First-principles data

* NbRuTa (I4mm): HISS (remark: without LO-TO splitting) ω<sub>max</sub>(Γ) 279 cm^-1
* Cu<sub>2</sub>Pd<sub>9</sub>W (P4/mmm): DFT (r2SCAN) interband contribution to ε<sub>2</sub> at 3 eV 16, interband contribution to ε<sub>2</sub> at 5 eV 5.6